Computed values

compound	space group	functional	result
TaV2Au2	I4/mmm	r2SCAN meta-GGA	unscreened free-electron (Drude) plasma energy 3.49 eV; lowest plasmon frequency 12.84 eV; opaque-surface solar absorptance α$_{sol}$ 42 %; T$_{lum}$ (film thickness 10 nm) 16 %; interband ε$_2$ averaged over 800–2500 nm 36
BiMgCa	No. 139	r2SCAN+rVV10	unscreened free-electron (Drude) plasma energy 1.95 eV; lowest bare plasma energy over all polarisations 1.88 eV; lowest plasmon frequency 12.43 eV; interband transition threshold 0.77 eV; opaque-surface solar absorptance α$_{sol}$ 56 %; T$_{lum}$ (film thickness 10 nm) 25 %
Mn$_2$YbGe$_2$	No. 139	r2SCAN meta-GGA	unscreened free-electron (Drude) plasma energy 1.73 eV; lowest plasmon frequency 15.75 eV; opaque-surface solar absorptance α$_{sol}$ 54 %; T$_{lum}$ (film thickness 10 nm) 20 %; hyperbolic bandwidth 0.00 eV; interband ε$_2$ averaged over 800–2500 nm 17
RuSbTe	No. 31	r2SCAN meta-GGA	unscreened free-electron (Drude) plasma energy 2.83 eV; lowest bare plasma energy over all polarisations 2.47 eV; lowest plasmon frequency 0.66 eV; interband transition threshold 0.64 eV; width of the transparent region above the plasmon frequency 0.00 eV; opaque-surface solar absorptance α$_{sol}$ 57 %
Au$_2$BaSi$_2$	No. 129	r2SCAN meta-GGA	unscreened free-electron (Drude) plasma energy 5.03 eV; lowest bare plasma energy over all polarisations 3.52 eV; lowest plasmon frequency 12.13 eV; LSPR quality factor −ε′/ε″ (λ = 633 nm) 0.23; opaque-surface solar absorptance α$_{sol}$ 40 %; T$_{lum}$ (film thickness 10 nm) 33 %
La4GeSeS2	P2/m	r2SCAN+rVV10	unscreened free-electron (Drude) plasma energy 3.69 eV; lowest bare plasma energy over all polarisations 3.55 eV; lowest plasmon frequency 11.92 eV; opaque-surface solar absorptance α$_{sol}$ 61 %; T$_{lum}$ (film thickness 10 nm) 56 %; hyperbolic bandwidth 0.00 eV
BiY$_6$P$_2$S$_3$	No. 12	r2SCAN meta-GGA	unscreened free-electron (Drude) plasma energy 3.59 eV; lowest bare plasma energy over all polarisations 2.73 eV; lowest plasmon frequency 16.79 eV; opaque-surface solar absorptance α$_{sol}$ 56 %; T$_{lum}$ (film thickness 10 nm) 63 %; hyperbolic bandwidth 0.00 eV
Al$_{20}$V$_2$Lu	No. 227	r2SCAN meta-GGA	unscreened free-electron (Drude) plasma energy 2.77 eV; lowest plasmon frequency 16.48 eV; LSPR quality factor −ε′/ε″ (λ = 633 nm) 0.42; opaque-surface solar absorptance α$_{sol}$ 28 %; T$_{lum}$ (film thickness 10 nm) 13 %; interband ε$_2$ averaged over 800–2500 nm 92